Simulation summary

[hybrid DFT (HSE06)] ZnMgO2 in R-3m: total magnetic moment = 0.00 μB/formula unit
[DFT (r2SCAN)] Al2Cs4O5 in P-3m1: total magnetic moment = 0.00 μB/formula unit
[r2SCAN+rVV10] WZnPbCaO6 in Pc: total magnetic moment = 0.00 μB/formula unit
[DFT-PBE] Cu2LaSrO4 in I-42m: total magnetic moment = 0.00 μB/formula unit
[DFT-PBE] MnHgS2 in P3m1 (remark: not the ground state): total magnetic moment = 4.99 μB/formula unit
[DFT-PBE] ScHfMn4 in F-43m (remark: other calculations of this phase find no net moment): total magnetic moment = 2.26 μB/formula unit
[DFT (r2SCAN)] Fe2WB2 in P4/mbm: total magnetic moment = 0.00 μB/formula unit
[DFT (r2SCAN)] Ir3Li6Sb in P-31m: total magnetic moment = 0.00 μB/formula unit
[r2SCAN+rVV10] Ca9Sb2Te6 in P-31m: total magnetic moment = 0.00 μB/formula unit
[hybrid DFT (HSE06)] Al2CdSe4 in Fd-3m: total magnetic moment = 0.00 μB/formula unit
[r2SCAN+U] FePO4 in I-4: total magnetic moment = 0.00 μB/formula unit
[DFT (r2SCAN)] Mn2Fe4SiGe in P4/mmm (remark: doubtful: it relaxed to a cell whose proportions differ from the given one's by over 8%; another spin order may be lower): total magnetic moment = 13.05 μB/formula unit
[DFT-PBE] RhSn4 in I41/amd: total magnetic moment = 0.00 μB/formula unit
[DFT (r2SCAN)] TaZn2Y2N5 in Cm: total magnetic moment = 0.00 μB/formula unit
[vdW-DF-cx] RuPbO4 in Cmmm: total magnetic moment = 0.00 μB/formula unit
[r2SCAN+U] NaNi2In3O7 in R-3m: total magnetic moment = 0.00 μB/formula unit